With an estimate of Ce³⁺'s light (r2SCAN+U ΔSCF and a learned potential's force constants, scaled to measurement), we obtain for orthorhombic BaSBr (Immm, orthorhombic) a predicted energy of the 5d–4f luminescence of Ce³⁺ of 2.61 eV.